Simulation summary

HSE06 predicts that a 2D sheet of titanous chloride (TiCl3) has an IP of 6.96 eV.
PBE+D3(BJ) gives a 2D sheet of beta-hafnium nitride bromide (R-3m, #166) (2-layer stack) a surface IP of 6.13 eV.
LDA+U predicts that a 2D sheet of cobalt(IV) oxide (CoO2) (parallel-stacked bilayer, O on top of Co) has an IP of 8.57 eV.
HSE06 predicts that the Hg2MgS2Se(11-20) surface (P3m1, #156) (4.2 Å thin film) has a surface IP of 6.61 eV.
HSE06 predicts that the (100) surface of HfZrSe4 (I-4m2) (10.5 Å film) has a surface IP of 6.24 eV.
HSEsol predicts that a 2D sheet of BiSbSe2Te (double layer, interlayer rotation 180°, Se at the Te top site) (remark: doubtful) has an IP of 5.66 eV.
LDA predicts that a 2D sheet of ZrHf4Se10 (C2/m, #12) (layer count 1) has a surface IP of 5.73 eV.
PBE predicts that a (0 0 1) slab of elemental silicon (Si) (film thickness: 9.5 Å, termination: H) has a surface IP of 5.11 eV.